DFT results

formula	symmetry	method	remark	result
Pt2AuSn4	R-3m	PET-OMat-S (machine-learned potential)	-	unit cell volume (hexagonal axes) 479.9 Å³; number of formula units Z 3
wurtzite InSb	P6$_{3}$mc, no. 186	r2SCAN	-	unit cell volume (4 atoms) 141.0 Å³
BiTlO$_{4}$	Cmmm, no. 65	r2SCAN+rVV10	doubtful: the cells may differ in a second way, such as a distortion that only some of them made, so their differences needn't come from the stated change	unit cell volume 169.6 Å³; number of formula units Z 2
RbK2Tl3I6	C2/m	r2SCAN	-	unit cell volume (Z = 2) 1089 Å³
Sr$_{3}$Ge$_{2}$As$_{4}$	P$\bar{1}$, no. 2	r2SCAN	-	unit cell volume (Z = 2) 494.6 Å³
Li$_{5}$H$_{4}$F	C2/m, no. 12	r2SCAN	-	unit cell volume 161.1 Å³; number of atoms in the cell 20
Zn$_{2}$Pd$_{4}$Sc$_{3}$	C2/m, no. 12	TM	doubtful: the cell isn't fully relaxed	unit cell volume 298.6 Å³; number of formula units Z 2
CdGe$_{3}$Se$_{2}$Te$_{2}$	R3m, no. 160	PBEsol	-	unit cell volume (hexagonal axes, Z = 3) 575.0 Å³
Sr2Ru3O8	C2/m	r2SCAN	-	unit cell volume 359.6 Å³; number of atoms in the cell 26
ZrNb2CrC4	R3m	PET-OMat-S (machine-learned potential)	-	unit cell volume (hexagonal axes, Z = 3) 266.8 Å³; volume per atom 11.12 Å³
InPS$_{3}$Se	P1, no. 1	PBEsol	-	unit cell volume (6 atoms) 148.5 Å³; volume per atom 24.75 Å³
Sr3NBi	P63/mmc	r2SCAN	-	unit cell volume 297.5 Å³; number of atoms in the cell 10
Cd$_{2}$PbTe$_{3}$	Imm2, no. 44	PBE	-	unit cell volume 486.7 Å³; number of atoms in the cell 12
ordered SrSe$_{0.25}$Te$_{0.75}$	Cmmm, no. 65	HSE06	-	unit cell volume (16 atoms) 573.3 Å³
ordered In$_{0.5}$Ga$_{0.25}$Al$_{0.25}$As	P$\bar{4}$2m, no. 111	PET-OMAD-S (machine-learned potential)	-	unit cell volume (8 atoms) 203.4 Å³; volume per atom 25.43 Å³
ordered BaTa$_{2}$Se$_{1.5}$S$_{2.5}$	Pmc2$_{1}$, no. 26	r2SCAN+rVV10	-	unit cell volume (28 atoms) 635.3 Å³
Rb$_{2}$CsBr$_{3}$	Immm, no. 71	r2SCAN+rVV10	-	unit cell volume (12 atoms) 509.9 Å³
VSr$_{3}$Se$_{5}$	Pnma, no. 62	r2SCAN+D4	-	unit cell volume 1001 Å³; number of formula units Z 4
GeSSe	P2, no. 3	LDA	-	unit cell volume 67.51 Å³; number of formula units Z 1
Cu$_{2}$RuNi	I4/mmm, no. 139	PBE	-	unit cell volume (8 atoms) 98.86 Å³
Ru$_{2}$LaSi$_{2}$	I4/mmm, no. 139	PBEsol	-	unit cell volume (10 atoms) 173.7 Å³; volume per atom 17.37 Å³
PtTi$_{6}$As$_{2}$	P$\bar{6}$2m, no. 189	r2SCAN	-	unit cell volume 146.6 Å³; number of formula units Z 1; volume per atom 16.29 Å³
Pt$_{4}$B$_{3}$	C2/c, no. 15	PBEsol	-	unit cell volume (Z = 4) 325.6 Å³
Al$_{8}$NiSc$_{2}$	P4/mmm, no. 123	LDA	-	unit cell volume (Z = 1) 174.1 Å³; volume per atom 15.83 Å³